Simulation summary

formula	space group	case	functional	remark	result
amorphous As17Se83	-	-	r²SCAN+rVV10	a learned potential made the glass	ρ 4.29 g cm⁻³
MnAlSi	P4/nmm	-	HSE06 with spin-orbit coupling where it matters, over all directions	-	conduction-band effective mass 1.52 m₀
elpasolite (K$_{2}$NaAlF$_{6}$)	-	-	r2SCAN meta-GGA	-	conduction-band effective mass 0.54 m₀
TaNb$_{2}$Ge$_{2}$ (101) surface	P4/mbm, No. 127	9.4 Å thick film	r2SCAN meta-GGA	-	WF 3.95 eV
WMo2Cr	P4/mmm	-	SevenNet-0 (machine-learned potential)	-	average volume per atom 15.0 Å³ per atom
AlGaN$_{2}$	P3m1, No. 156	P3m1 site ordering, fraction of unlike pairs = 38%	WC	doubtful: it includes the strain energy of another functional's geometry	E$_{rel}$ (reference: P3m1 ordering, 25% unlike pairs) 0.062 meV/atom
BaY$_{2}$Se$_{4}$	Cmcm, No. 63	-	r²SCAN+rVV10 shifted to the HSE06 gap	-	computed onset energy in excess of the band gap E$_{g}$ 0.71 eV; direct absorption onset at α = 10 μm⁻¹ 3.37 eV; α$_{dir}$(589 nm) 0.13 per μm; limiting efficiency of a 0.5-micrometre-thick solar cell based on the direct absorption spectrum 10.3 %
Zr$_{3}$AlB$_{4}$	Pmmm, No. 47	-	r2SCAN meta-GGA	metallic, and in good metals electrons carry most of the heat	bulk/shear modulus ratio 1.21; longitudinal speed of sound 8.21 km/s; shear sound velocity 5.15 km/s; mean acoustic wave velocity 5.67 km/s; T$_{Debye}$ 730 K; minimum phonon thermal conductivity 1.9 W/m·K